Calculated properties

LaAgAl4Ge2 (space group R-3m) | r2SCAN | principal component of the electric field gradient at the lanthanum site 1.12 ×10²¹ V/m² | (Vxx − Vyy)/Vzz at the La site 0.00 | magnitude of e²qQ/h at the La site 5.56 MHz | highest NQR transition frequency for La 1.19 MHz | principal component of the electric field gradient at the silver site 1.36 ×10²¹ V/m² | (Vxx − Vyy)/Vzz at the Ag site 0.00
EuMg2Al2N4 (space group Cm) | r2SCAN | principal component of the electric field gradient at the europium site -3.69 ×10²¹ V/m² | (Vxx − Vyy)/Vzz at the Eu site 0.88 | magnitude of e²qQ/h at the Eu site 80.6 MHz | highest NQR transition frequency for Eu 21.7 MHz
V12Zn3Si (space group Pmmm) | r2SCAN | principal component of the electric field gradient at the silicon site 0.77 ×10²¹ V/m² | (Vxx − Vyy)/Vzz at the Si site 0.97
C10H6Cl2N2O2 (space group P2_1/c) | r²SCAN+rVV10 | principal component of the electric field gradient at the oxygen site 13.7 ×10²¹ V/m² | (Vxx − Vyy)/Vzz at the O site 0.27 | magnitude of e²qQ/h at the O site 8.48 MHz | highest NQR transition frequency for O 2.51 MHz | principal component of the electric field gradient at the nitrogen site -7.77 ×10²¹ V/m² | (Vxx − Vyy)/Vzz at the N site 0.04
NiV2Te2O10 (space group P-1) | r²SCAN+U | principal component of the electric field gradient at the nickel site -3.08 ×10²¹ V/m² | (Vxx − Vyy)/Vzz at the Ni site 0.16 | magnitude of e²qQ/h at the Ni site 12.1 MHz | highest NQR transition frequency for Ni 6.06 MHz | principal component of the electric field gradient at the vanadium site -4.89 ×10²¹ V/m² | (Vxx − Vyy)/Vzz at the V site 0.70
LaZnGe (space group P6_3/mmc) | r2SCAN | principal component of the electric field gradient at the zinc site 2.77 ×10²¹ V/m² | (Vxx − Vyy)/Vzz at the Zn site 0.00 | magnitude of e²qQ/h at the Zn site 8.18 MHz | highest NQR transition frequency for Zn 2.45 MHz | principal component of the electric field gradient at the germanium site -4.15 ×10²¹ V/m² | (Vxx − Vyy)/Vzz at the Ge site 0.00
magnesium indium sulfide (space group P4_122) | r2SCAN | principal component of the electric field gradient at the magnesium site -0.061 ×10²¹ V/m² | (Vxx − Vyy)/Vzz at the Mg site 0.11 | magnitude of e²qQ/h at the Mg site 0.295 MHz | highest NQR transition frequency for Mg 0.088 MHz
Ti3InC (space group Cmcm) | r2SCAN | principal component of the electric field gradient at the indium site 17.6 ×10²¹ V/m² | (Vxx − Vyy)/Vzz at the In site 0.45 | magnitude of e²qQ/h at the In site 329 MHz | highest NQR transition frequency for In 53.9 MHz | principal component of the electric field gradient at the carbon site 0.56 ×10²¹ V/m² | (Vxx − Vyy)/Vzz at the C site 0.26
ScRu (space group Imma) | r2SCAN | principal component of the electric field gradient at the scandium site -2.44 ×10²¹ V/m² | (Vxx − Vyy)/Vzz at the Sc site 0.28 | magnitude of e²qQ/h at the Sc site 13.0 MHz | highest NQR transition frequency for Sc 2.76 MHz | principal component of the electric field gradient at the ruthenium site 3.33 ×10²¹ V/m² | (Vxx − Vyy)/Vzz at the Ru site 0.35
Na2Cr2TaSe6 (space group C2/m) | r2SCAN | principal component of the electric field gradient at the sodium site -0.33 ×10²¹ V/m² | (Vxx − Vyy)/Vzz at the Na site 0.07 | magnitude of e²qQ/h at the Na site 0.823 MHz | highest NQR transition frequency for Na 0.412 MHz | principal component of the electric field gradient at the chromium site 1.12 ×10²¹ V/m² | (Vxx − Vyy)/Vzz at the Cr site 0.88
Ce(AsO4)Br (space group C2/m) | r2SCAN | principal component of the electric field gradient at the arsenic site 5.11 ×10²¹ V/m² | (Vxx − Vyy)/Vzz at the As site 0.39 | magnitude of e²qQ/h at the As site 38.4 MHz | highest NQR transition frequency for As 19.7 MHz | principal component of the electric field gradient at the bromine site -14.1 ×10²¹ V/m² | (Vxx − Vyy)/Vzz at the Br site 0.24
La6MgGe2S14 (space group P3) | r2SCAN | principal component of the electric field gradient at the magnesium site 0.22 ×10²¹ V/m² | (Vxx − Vyy)/Vzz at the Mg site 0.00 | magnitude of e²qQ/h at the Mg site 1.04 MHz | highest NQR transition frequency for Mg 0.311 MHz